HfSnMoO6 (space group P42nm)
functional: r²SCAN
Hf 5d PDOS per atom integrated over occupied states: 1.6
normalized first moment of the occupied Hf 5d projected density of states about the VBM: -5.62 eV
Sn 5s PDOS per atom integrated over occupied states: 0.6
normalized first moment of the occupied Sn 5s projected density of states about the VBM: -8.54 eV
Sn 5p PDOS per atom integrated over occupied states: 0.9
normalized first moment of the occupied Sn 5p projected density of states about the VBM: -6.40 eV

YAgAuSi2 (space group I-4m2)
functional: r²SCAN
Si 3p PDOS per atom integrated over occupied states: 3.2
band center ε_3p − E<sub>F</sub> of occupied Si states: -4.04 eV

Ca<sub>2</sub>RuIr<sub>3</sub>Ga<sub>4</sub> (space group P-4m2, #115)
functional: r²SCAN
Ga 4p PDOS per atom integrated over occupied states: 2.2
band center ε_4p − E<sub>F</sub> of occupied Ga states: -3.25 eV

Mg<sub>5</sub>Zn<sub>12</sub>Ga<sub>2</sub> (space group C2/m, #12)
functional: r²SCAN
Zn 3d PDOS per atom integrated over occupied states: 10
band center ε_3d − E<sub>F</sub> of occupied Zn states: -7.82 eV
Ga 4s PDOS per atom integrated over occupied states: 1.6
band center ε_4s − E<sub>F</sub> of occupied Ga states: -6.39 eV
Ga 4p PDOS per atom integrated over occupied states: 3.2
band center ε_4p − E<sub>F</sub> of occupied Ga states: -3.71 eV

Y<sub>12</sub>Ru<sub>3</sub>In<sub>2</sub> (space group I4/mmm, #139)
functional: r²SCAN
In 5p PDOS per atom integrated over occupied states: 2.7
band center ε_5p − E<sub>F</sub> of occupied In states: -1.53 eV

YRuIn<sub>5</sub> (space group P4/mmm, #123)
functional: r²SCAN
Y 4d PDOS per atom integrated over occupied states: 2.4
band center ε_4d − E<sub>F</sub> of occupied Y states: -2.27 eV
Ru 4d PDOS per atom integrated over occupied states: 7.6
band center ε_4d − E<sub>F</sub> of occupied Ru states: -1.84 eV
In 5s PDOS per atom integrated over occupied states: 1.1
band center ε_5s − E<sub>F</sub> of occupied In states: -5.78 eV

Nb<sub>2</sub>V<sub>3</sub>Ge (space group P6<sub>3</sub>/mmc, #194)
functional: r²SCAN
Nb 4d PDOS per atom integrated over occupied states: 4.3
band center ε_4d − E<sub>F</sub> of occupied Nb states: -1.77 eV
V 3d PDOS per atom integrated over occupied states: 4.0
band center ε_3d − E<sub>F</sub> of occupied V states: -1.44 eV
Ge 4s PDOS per atom integrated over occupied states: 1.3
band center ε_4s − E<sub>F</sub> of occupied Ge states: -9.60 eV

SrCuAl2 (space group R3m)
functional: r²SCAN
Cu 3d PDOS per atom integrated over occupied states: 9.7
band center ε_3d − E<sub>F</sub> of occupied Cu states: -3.64 eV
Al 3p PDOS per atom integrated over occupied states: 2.7
band center ε_3p − E<sub>F</sub> of occupied Al states: -2.62 eV

Au<sub>6</sub>ZnSb (space group P4/mmm, #123)
functional: r²SCAN
Sb 5p PDOS per atom integrated over occupied states: 3.6
band center ε_5p − E<sub>F</sub> of occupied Sb states: -3.89 eV

Pu<sub>4</sub>Sn<sub>3</sub>O<sub>4</sub> (space group I4/mmm, #139)
functional: r²SCAN
Sn 5p PDOS per atom integrated over occupied states: 2.6
band center ε_5p − E<sub>F</sub> of occupied Sn states: -2.07 eV
O 2p PDOS per atom integrated over occupied states: 4.6
band center ε_2p − E<sub>F</sub> of occupied O states: -5.26 eV

Y<sub>4</sub>GaN<sub>3</sub> (space group P6<sub>3</sub>/mmc, #194)
functional: r²SCAN
Y 4d PDOS per atom integrated over occupied states: 1.6
band center ε_4d − E<sub>F</sub> of occupied Y states: -2.93 eV
Ga 4s PDOS per atom integrated over occupied states: 1.3
band center ε_4s − E<sub>F</sub> of occupied Ga states: -5.49 eV
Ga 4p PDOS per atom integrated over occupied states: 2.2
band center ε_4p − E<sub>F</sub> of occupied Ga states: -1.29 eV

Pd3AuZn6 (space group P21/m)
functional: r²SCAN
Pd 4d PDOS per atom integrated over occupied states: 9.6
band center ε_4d − E<sub>F</sub> of occupied Pd states: -3.35 eV
Au 5d PDOS per atom integrated over occupied states: 9.8
band center ε_5d − E<sub>F</sub> of occupied Au states: -5.26 eV
Zn 3d PDOS per atom integrated over occupied states: 10
band center ε_3d − E<sub>F</sub> of occupied Zn states: -7.69 eV

Sr2Pt4Ga3Sb (space group P-4m2)
functional: r²SCAN
Pt 5d PDOS per atom integrated over occupied states: 9.1
band center ε_5d − E<sub>F</sub> of occupied Pt states: -3.49 eV
Ga 4s PDOS per atom integrated over occupied states: 1.4
band center ε_4s − E<sub>F</sub> of occupied Ga states: -6.71 eV
Ga 4p PDOS per atom integrated over occupied states: 2.3
band center ε_4p − E<sub>F</sub> of occupied Ga states: -3.35 eV

SnB<sub>12</sub>H<sub>12</sub> (space group C2/c, #15)
functional: r²SCAN
H 1s PDOS per atom integrated over occupied states: 0.9
normalized first moment of the occupied H 1s projected density of states about the VBM: -3.08 eV

MgRh<sub>2</sub>P<sub>2</sub> (space group I4/mmm, #139)
functional: r²SCAN
Rh 4d PDOS per atom integrated over occupied states: 8.4
band center ε_4d − E<sub>F</sub> of occupied Rh states: -3.66 eV
P 3p PDOS per atom integrated over occupied states: 3.6
band center ε_3p − E<sub>F</sub> of occupied P states: -5.80 eV

Rh<sub>5</sub>Ir<sub>6</sub>Cu (space group Immm, #71)
functional: r²SCAN
Rh 4d PDOS per atom integrated over occupied states: 8.1
band center ε_4d − E<sub>F</sub> of occupied Rh states: -3.42 eV
Ir 5d PDOS per atom integrated over occupied states: 7.9
band center ε_5d − E<sub>F</sub> of occupied Ir states: -3.57 eV
Cu 3d PDOS per atom integrated over occupied states: 9.7
band center ε_3d − E<sub>F</sub> of occupied Cu states: -2.91 eV